Computed values

According to r2SCAN+U, LiCrV2O4 (lithium chromium vanadium oxide) in C2/c (remark: the magnetic order is undecided) has a largest atom-resolved magnetic moment of 2.41 μ_B, a saturation magnetization of 0.00 T and an energy change from FM to the most stable non-FM ordering of -229 meV per magnetic atom.